DFT results

Crystal	Space group	Functional	Superconducting transition temperature from isotropic Eliashberg theory [K]
La2ZnBi4	P-4m2, #115	isotropic Eliashberg theory in r²SCAN	0.0
Y3ZrO	Pm-3m, #221	isotropic Eliashberg theory in r²SCAN	0.9